Simulation summary

compound  space group  system  theory  result
LaPt3  R-3m  -  r²SCAN  DOS at the Fermi level (SOC included) 0.81 per eV per atom; cohesive energy per atom with spin-orbit coupling (SOC) 5.81 eV per atom
C2/m Nb6C5(11-1) on P-4m2 AlInAs2(100) [zincblende (110)]  -  -  r2SCAN+rVV10  minimum interfacial distance 2.49 Å; interfacial dipole -0.80 eV
RbPdF6  R-3m  -  HSE03  theoretical Eg 0.00 eV
Mn6O7F5  C2  -  r2SCAN+U  electron effective mass along b 1.2 m_0; electron effective mass at 2° from [101] 18 m_0
C20H16  P-1  at 1.5 GPa  DFT-LDA  theoretical smallest direct gap 2.736 eV
Ga4Pd2CaSrSi2  C2  -  r²SCAN  average volume per atom 18.8 Å³ per atom
MgZrSe3  Fddd  -  r2SCAN+rVV10  average volume per atom 24.1 Å³ per atom
IrNi6V  Amm2  -  r2SCAN with spin–orbit coupling  magneto-crystalline anisotropy energy density K_MCA 0.36 MJ/m³; MAE 0.029 meV per magnetic atom; magnetocrystalline anisotropy field μ₀H_A 2.3 T; hardness parameter κ 1.71; theoretical (BH)_max 31 kJ/m³; μ₀M_spin 0.39 T
Sc2Ba2Ge2O  I4/mmm  -  r2SCAN+rVV10  formation energy -1.58 eV per atom
CdSiAs2  P-4m2  -  PET-OMAD-S (machine-learned potential)  min. optical phonon freq. at Γ (imag. as negative) 59.97 cm^-1; κl,avg (300 K) 8.814 W/(m K); κL (⊥ c, 300 K) 9.709 W/(m K); c-axis κ_lat at room temperature 7.023 W/(m K); mean κ_lat of the monoisotopic crystal at room temperature 9.013 W/(m K)
CaPd4Sn2  P42/mnm  (100) surface  RPBE  RPBE adsorption energy of H -0.24 eV; RPBE adsorption energy of O -0.17 eV; DFT-RPBE ΔΔE_ads(H − O) -0.07 eV
In2PdY3  P-3m1  -  HSE  average volume per atom 25.1 Å³ per atom